Within MS-PBEl, In4P3Sb [Pmm2] is found to have a volume of the unit cell of 226.3 Å³ and a number of formula units Z of 1.
Within PBE+U, Ag8VO6 [P63cm] is found to have a volume of the unit cell (Z = 2) of 471.3 Å³ and a volume per atom of 15.71 Å³.
Within BLYP, D024 TiNi3 is found to have a volume of the unit cell of 196.2 Å³ and a number of atoms in the cell of 16.
Within PET-OMAD-S (machine-learned potential), Al8Sb7As [Fmm2] is found to have a volume of the unit cell of 1809 Å³ and a number of formula units Z of 4.